First-principles data

compound; space group; case; theory; result
Sc₄Ru₃Ir; I4/mmm; ruthenium-99 Mössbauer spectra; r2SCAN meta-GGA; mean isomer shift against Ru metal -0.15 mm/s
YRu; Pm-3m; -; PBEsol+DMFT; "largest lasting moment of a d shell in the paramagnet 0.086 μB; largest instantaneous moment of a d shell 1.437 μB; mass enhancement of the quasiparticles 1.126"